First-principles data

Calculations on ZnNiGeO4 (space group No. 91) with r2SCAN+U yield a principal component of the electric field gradient at the zinc site of 2.62 ×10²¹ V/m², a zinc electric field gradient (EFG) asymmetry parameter of 0.98, a magnitude of C_Q(Zn) of 7.72 MHz, a position of the highest-frequency peak in the zinc NQR spectrum of 2.05 MHz, a principal component of the electric field gradient at the nickel site of -0.43 ×10²¹ V/m² and a nickel electric field gradient (EFG) asymmetry parameter of 0.50. With r2SCAN+U, we obtain for CuZnW2O8 (space group No. 1) a principal component of the electric field gradient at the copper site of -21.8 ×10²¹ V/m², a copper electric field gradient (EFG) asymmetry parameter of 0.11, a magnitude of C_Q(Cu) of 116 MHz, a position of the highest-frequency peak in the copper NQR spectrum of 58.1 MHz, a principal component of the electric field gradient at the zinc site of 3.91 ×10²¹ V/m² and a zinc electric field gradient (EFG) asymmetry parameter of 0.35. With r2SCAN+rVV10, we obtain for C12H8N2O5 (space group No. 15) a principal component of the electric field gradient at the nitrogen site of -2.47 ×10²¹ V/m², a nitrogen electric field gradient (EFG) asymmetry parameter of 0.17, a magnitude of C_Q(N) of 1.22 MHz and a position of the highest-frequency peak in the nitrogen NQR spectrum of 0.965 MHz. With r2SCAN+rVV10, we obtain for Tl3Ce3TiS8 (space group No. 166) a principal component of the electric field gradient at the thallium site of -8.75 ×10²¹ V/m², a thallium electric field gradient (EFG) asymmetry parameter of 0.36, a principal component of the electric field gradient at the titanium site of -0.91 ×10²¹ V/m², a titanium electric field gradient (EFG) asymmetry parameter of 0.04, a magnitude of C_Q(Ti) of 5.44 MHz and a position of the highest-frequency peak in the titanium NQR spectrum of 1.16 MHz. Calculations on VIrGa (space group No. 189) with r2SCAN yield a principal component of the electric field gradient at the vanadium site of 5.10 ×10²¹ V/m², a vanadium electric field gradient (EFG) asymmetry parameter of 0.33, a magnitude of C_Q(V) of 6.42 MHz, a position of the highest-frequency peak in the vanadium NQR spectrum of 1.36 MHz, a principal component of the electric field gradient at the gallium site of 8.56 ×10²¹ V/m² and a gallium electric field gradient (EFG) asymmetry parameter of 0.10. Calculations on Nb4AlC2S (space group No. 187) with r2SCAN yield a principal component of the electric field gradient at the sulfur site of 4.01 ×10²¹ V/m², a sulfur electric field gradient (EFG) asymmetry parameter of 0.00, a magnitude of C_Q(S) of 6.72 MHz and a position of the highest-frequency peak in the sulfur NQR spectrum of 3.36 MHz. Calculations on LaH(CN2) (space group No. 11) with r2SCAN yield a principal component of the electric field gradient at the lanthanum site of 8.58 ×10²¹ V/m², a lanthanum electric field gradient (EFG) asymmetry parameter of 0.16, a magnitude of C_Q(La) of 42.7 MHz, a position of the highest-frequency peak in the lanthanum NQR spectrum of 9.13 MHz, a principal component of the electric field gradient at the carbon site of -4.15 ×10²¹ V/m² and a carbon electric field gradient (EFG) asymmetry parameter of 0.01. Calculations on AgZnF5 (space group No. 2) with r2SCAN yield a principal component of the electric field gradient at the zinc site of -5.19 ×10²¹ V/m², a zinc electric field gradient (EFG) asymmetry parameter of 0.29, a magnitude of C_Q(Zn) of 15.3 MHz and a position of the highest-frequency peak in the zinc NQR spectrum of 4.52 MHz. With r2SCAN+rVV10, we obtain for C7H12Cl2O (space group P-1) a principal component of the electric field gradient at the oxygen site of -17.8 ×10²¹ V/m², an oxygen electric field gradient (EFG) asymmetry parameter of 0.27, a magnitude of C_Q(O) of 11.0 MHz and a position of the highest-frequency peak in the oxygen NQR spectrum of 3.26 MHz. Calculations on Ac2MgVO6 (space group No. 148) with r2SCAN+U yield a principal component of the electric field gradient at the magnesium site of 0.189 ×10²¹ V/m², a magnesium electric field gradient (EFG) asymmetry parameter of 0.00, a magnitude of C_Q(Mg) of 0.909 MHz, a position of the highest-frequency peak in the magnesium NQR spectrum of 0.273 MHz, a principal component of the electric field gradient at the actinium site of 2.31 ×10²¹ V/m² and an actinium electric field gradient (EFG) asymmetry parameter of 0.00. Calculations on Y2MgMnC (space group P4/mmm) with r2SCAN yield a principal component of the electric field gradient at the yttrium site of -15.8 ×10²¹ V/m², an yttrium electric field gradient (EFG) asymmetry parameter of 0.34, a principal component of the electric field gradient at the magnesium site of -0.41 ×10²¹ V/m², a magnesium electric field gradient (EFG) asymmetry parameter of 0.00, a magnitude of C_Q(Mg) of 1.97 MHz and a position of the highest-frequency peak in the magnesium NQR spectrum of 0.591 MHz. With r2SCAN, we obtain for BaPd3In5 (space group No. 63) a principal component of the electric field gradient at the barium site of 0.24 ×10²¹ V/m², a barium electric field gradient (EFG) asymmetry parameter of 0.83, a magnitude of C_Q(Ba) of 1.35 MHz and a position of the highest-frequency peak in the barium NQR spectrum of 0.751 MHz. Calculations on CrMn2GeN (space group No. 115) with r2SCAN yield a principal component of the electric field gradient at the nitrogen site of -1.03 ×10²¹ V/m², a nitrogen electric field gradient (EFG) asymmetry parameter of 0.00, a magnitude of C_Q(N) of 0.509 MHz and a position of the highest-frequency peak in the nitrogen NQR spectrum of 0.382 MHz. Calculations on Er3Cu3Sb4 (space group No. 220) with r2SCAN yield a principal component of the electric field gradient at the copper site of 0.50 ×10²¹ V/m², a copper electric field gradient (EFG) asymmetry parameter of 0.00, a magnitude of C_Q(Cu) of 2.66 MHz, a position of the highest-frequency peak in the copper NQR spectrum of 1.33 MHz, a principal component of the electric field gradient at the antimony site of -16.5 ×10²¹ V/m² and an antimony electric field gradient (EFG) asymmetry parameter of 0.00. With r2SCAN, we obtain for Y8MgNi2Al (space group No. 44) a principal component of the electric field gradient at the magnesium site of -0.18 ×10²¹ V/m², a magnesium electric field gradient (EFG) asymmetry parameter of 0.18, a magnitude of C_Q(Mg) of 0.883 MHz, a position of the highest-frequency peak in the magnesium NQR spectrum of 0.263 MHz, a principal component of the electric field gradient at the aluminum site of 0.85 ×10²¹ V/m² and an aluminum electric field gradient (EFG) asymmetry parameter of 0.04. Calculations on ScHf2Co9 (space group No. 166) with r2SCAN yield a principal component of the electric field gradient at the scandium site of 2.90 ×10²¹ V/m², a scandium electric field gradient (EFG) asymmetry parameter of 0.00, a magnitude of C_Q(Sc) of 15.5 MHz, a position of the highest-frequency peak in the scandium NQR spectrum of 3.31 MHz, a principal component of the electric field gradient at the hafnium site of 7.31 ×10²¹ V/m² and a hafnium electric field gradient (EFG) asymmetry parameter of 0.00. Calculations on Nd3RuO7 (space group Amm2) with r2SCAN yield a principal component of the electric field gradient at the ruthenium site of 8.26 ×10²¹ V/m², a ruthenium electric field gradient (EFG) asymmetry parameter of 0.07, a magnitude of C_Q(Ru) of 91.8 MHz and a position of the highest-frequency peak in the ruthenium NQR spectrum of 27.5 MHz. With r2SCAN+rVV10, we obtain for Ba(SeH)I (space group No. 12) a principal component of the electric field gradient at the barium site of 5.45 ×10²¹ V/m², a barium electric field gradient (EFG) asymmetry parameter of 0.07, a magnitude of C_Q(Ba) of 31.1 MHz, a position of the highest-frequency peak in the barium NQR spectrum of 15.6 MHz, a principal component of the electric field gradient at the hydrogen site of 1.81 ×10²¹ V/m² and a hydrogen electric field gradient (EFG) asymmetry parameter of 0.02. With r2SCAN, we obtain for HfZr6Zn5 (space group No. 71) a principal component of the electric field gradient at the hafnium site of 3.32 ×10²¹ V/m², a hafnium electric field gradient (EFG) asymmetry parameter of 0.92, a magnitude of C_Q(Hf) of 271 MHz and a position of the highest-frequency peak in the hafnium NQR spectrum of 52.8 MHz. With r2SCAN, we obtain for NaNi4S2 (space group No. 65) a principal component of the electric field gradient at the sodium site of -0.24 ×10²¹ V/m², a sodium electric field gradient (EFG) asymmetry parameter of 0.07, a magnitude of C_Q(Na) of 0.600 MHz, a position of the highest-frequency peak in the sodium NQR spectrum of 0.300 MHz, a principal component of the electric field gradient at the sulfur site of -1.06 ×10²¹ V/m² and a sulfur electric field gradient (EFG) asymmetry parameter of 0.02. Calculations on NaYbNiWO6 (space group No. 4) with r2SCAN+U yield a principal component of the electric field gradient at the sodium site of -0.71 ×10²¹ V/m², a sodium electric field gradient (EFG) asymmetry parameter of 0.88, a magnitude of C_Q(Na) of 1.79 MHz, a position of the highest-frequency peak in the sodium NQR spectrum of 1.00 MHz, a principal component of the electric field gradient at the nickel site of -1.30 ×10²¹ V/m² and a nickel electric field gradient (EFG) asymmetry parameter of 0.48. With r2SCAN, we obtain for ThCu4Al8 (space group No. 139) a principal component of the electric field gradient at the thorium site of 5.14 ×10²¹ V/m², a thorium electric field gradient (EFG) asymmetry parameter of 0.00, a magnitude of C_Q(Th) of 387 MHz, a position of the highest-frequency peak in the thorium NQR spectrum of 116 MHz, a principal component of the electric field gradient at the copper site of -2.08 ×10²¹ V/m² and a copper electric field gradient (EFG) asymmetry parameter of 0.76. With r2SCAN, we obtain for Sc2Mn2GeSiC (space group No. 8) a principal component of the electric field gradient at the germanium site of 5.61 ×10²¹ V/m², a germanium electric field gradient (EFG) asymmetry parameter of 0.05, a magnitude of C_Q(Ge) of 26.6 MHz, a position of the highest-frequency peak in the germanium NQR spectrum of 4.43 MHz, a principal component of the electric field gradient at the silicon site of 2.69 ×10²¹ V/m² and a silicon electric field gradient (EFG) asymmetry parameter of 0.08. With r2SCAN+rVV10, we obtain for La6Si2PBr3 (space group No. 12) a principal component of the electric field gradient at the silicon site of 0.95 ×10²¹ V/m², a silicon electric field gradient (EFG) asymmetry parameter of 0.01, a principal component of the electric field gradient at the phosphorus site of 1.37 ×10²¹ V/m² and a phosphorus electric field gradient (EFG) asymmetry parameter of 0.03. With r2SCAN+rVV10, we obtain for RbGdTe2 (space group R-3m) a principal component of the electric field gradient at the rubidium site of -3.30 ×10²¹ V/m², a rubidium electric field gradient (EFG) asymmetry parameter of 0.00, a magnitude of C_Q(Rb) of 10.7 MHz, a position of the highest-frequency peak in the rubidium NQR spectrum of 5.33 MHz, a principal component of the electric field gradient at the gadolinium site of 0.86 ×10²¹ V/m² and a gadolinium electric field gradient (EFG) asymmetry parameter of 0.08. Calculations on BeSiAsP (space group No. 24) with r2SCAN yield a principal component of the electric field gradient at the arsenic site of -16.7 ×10²¹ V/m², an arsenic electric field gradient (EFG) asymmetry parameter of 0.73, a magnitude of C_Q(As) of 126 MHz, a position of the highest-frequency peak in the arsenic NQR spectrum of 68.3 MHz, a principal component of the electric field gradient at the phosphorus site of -6.82 ×10²¹ V/m² and a phosphorus electric field gradient (EFG) asymmetry parameter of 0.76. With r2SCAN, we obtain for BaCo4B4 (space group No. 86) a principal component of the electric field gradient at the barium site of 26.2 ×10²¹ V/m², a barium electric field gradient (EFG) asymmetry parameter of 0.00, a magnitude of C_Q(Ba) of 150 MHz, a position of the highest-frequency peak in the barium NQR spectrum of 74.9 MHz, a principal component of the electric field gradient at the cobalt site of -1.89 ×10²¹ V/m² and a cobalt electric field gradient (EFG) asymmetry parameter of 0.75. With r2SCAN+U, we obtain for CrSiO2 (space group No. 13) a principal component of the electric field gradient at the oxygen site of 3.90 ×10²¹ V/m², an oxygen electric field gradient (EFG) asymmetry parameter of 0.23, a magnitude of C_Q(O) of 2.41 MHz and a position of the highest-frequency peak in the oxygen NQR spectrum of 0.717 MHz. With r2SCAN, we obtain for Ti3VCo2 (space group No. 123) a principal component of the electric field gradient at the vanadium site of 3.39 ×10²¹ V/m², a vanadium electric field gradient (EFG) asymmetry parameter of 0.00, a magnitude of C_Q(V) of 4.26 MHz, a position of the highest-frequency peak in the vanadium NQR spectrum of 0.914 MHz, a principal component of the electric field gradient at the cobalt site of -1.86 ×10²¹ V/m² and a cobalt electric field gradient (EFG) asymmetry parameter of 0.00. With r2SCAN, we obtain for Sc3InO (space group Cmcm) a principal component of the electric field gradient at the indium site of 3.73 ×10²¹ V/m², an indium electric field gradient (EFG) asymmetry parameter of 0.52, a magnitude of C_Q(In) of 69.7 MHz, a position of the highest-frequency peak in the indium NQR spectrum of 11.4 MHz, a principal component of the electric field gradient at the oxygen site of -2.89 ×10²¹ V/m² and an oxygen electric field gradient (EFG) asymmetry parameter of 0.02. Calculations on NaY(CO3)F2 (space group Pnma) with r2SCAN yield a principal component of the electric field gradient at the carbon site of 2.87 ×10²¹ V/m², a carbon electric field gradient (EFG) asymmetry parameter of 0.15, a principal component of the electric field gradient at the fluorine site of 2.00 ×10²¹ V/m² and a fluorine electric field gradient (EFG) asymmetry parameter of 0.75. Calculations on Ca2CdTeO6 (space group P21/c) with r2SCAN yield a principal component of the electric field gradient at the calcium site of -2.85 ×10²¹ V/m², a calcium electric field gradient (EFG) asymmetry parameter of 0.62, a magnitude of C_Q(Ca) of 2.81 MHz, a position of the highest-frequency peak in the calcium NQR spectrum of 0.578 MHz, a principal component of the electric field gradient at the cadmium site of -3.37 ×10²¹ V/m² and a cadmium electric field gradient (EFG) asymmetry parameter of 0.33.